Simulation summary

Zn₂SnAs₃ (space group Cc, no. 9) / r²SCAN+rVV10 / shear modulus μ: 20.9 GPa / modulus of elasticity in tension: 56.6 GPa / ν: 0.35 / theoretical density: 5.52 g/cm^3 / modulus of hydrostatic compression: 65.0 GPa / AU: 0.89
BiTaF₈ (space group P2₁/m, no. 11), p-type transport / HSE06 with spin–orbit coupling (remark: The holes are so heavy that they may hop rather than move in bands, which the calculation assumes) / 300 K Seebeck coefficient when doped to 1e+18 carriers per cubic centimeter: 722 μV/K / 300 K Seebeck coefficient when doped to 1e+19 carriers per cubic centimeter: 523 μV/K / 300 K Seebeck coefficient when doped to 1e+20 carriers per cubic centimeter: 326 μV/K / 300 K Seebeck coefficient when doped to 1e+21 carriers per cubic centimeter: 136 μV/K
CrRhGa (space group P3m1, no. 156) / MS2 (remark: doubtful: it includes the strain energy of another functional's geometry) / E_f: -0.27 eV atom⁻¹
La2NiMnO6 (space group P21/c) / r²SCAN+U / avg. Bader charge (La): 2.16 e / avg. Bader charge (Ni): 1.35 e / avg. Bader charge (Mn): 1.97 e / avg. Bader charge (O): -1.27 e
BaBi₂Se₄ (space group Cmcm, no. 63) / r²SCAN with spin–orbit coupling (remark: The undoped crystal's own electrons and holes change the coefficient by 10 μV/K or more up to 10¹⁹ per cm³ at 600 K and up to 10²⁰ at 900 K, and the second set's often at heavier doping and lower temperature too. Those values, of which some even have their sign reversed, hang on the gap, and on giving electrons and holes the same relaxation time. r2SCAN usually makes a gap too narrow. HSE06 gives these bands a gap of 0.38 eV) / undoped electrical conductivity over relaxation time at 300 K: 0.0085 ×10¹⁸ per Ω m s / undoped electrical conductivity over relaxation time at 600 K: 0.36 ×10¹⁸ per Ω m s / undoped electrical conductivity over relaxation time at 900 K: 1.5 ×10¹⁸ per Ω m s
MgMnRh₂ (space group P4/mmm, no. 123) / DFT (r2SCAN) / Mn 3d PDOS at EF (states/eV/Mn atom): 0.36 / Rh 4d PDOS at EF (states/eV/Rh atom): 0.70
LaRhZn (space group C2/m) / DFT (r2SCAN) / atomic volume: 21.1 Å³ per atom
Ho₄NiGa₁₂ (space group Im3̄m, no. 229) / r²SCAN with the coupling to phonons / Sommerfeld constant γ from r2SCAN: 9.07 mJ/(mol K²)
NaP₂ (space group C2/m, no. 12), 300 K / DFT (r2SCAN) / 50% quantile of the κL-weighted phonon frequency distribution: 87 1/cm / 90% quantile of the κL-weighted phonon frequency distribution: 453 1/cm
MgRh₃B (space group Amm2, no. 38) / hybrid DFT (HSE06) / softest optical mode frequency at q = 0 (negative if unstable): 114.9 1/cm
Ba₃Se₄I₂ (space group C2/c, no. 15) / r²SCAN+rVV10 / root-mean-square displacement of barium atoms along a at 298 K: 0.129 Å / root-mean-square displacement of barium atoms along b at 298 K: 0.132 Å / square root of the c-axis mean-square displacement (MSD) of Ba at 298 K: 0.132 Å / root-mean-square displacement of selenium atoms along a at 298 K: 0.121 Å / root-mean-square displacement of selenium atoms along b at 298 K: 0.128 Å / square root of the c-axis mean-square displacement (MSD) of Se at 298 K: 0.137 Å
Bi(TeO₃)F (space group Pca2₁, no. 29) / DFT (r2SCAN) (remark: signs depend on the cell's orientation) / electronic term of the EO tensor element r13: -0.41 pm/V / electronic term of the EO tensor element r23: -0.16 pm/V / electronic term of the EO tensor element r33: -1.23 pm/V / electronic term of the EO tensor element r51: -0.45 pm/V / electronic term of the EO tensor element r42: -0.17 pm/V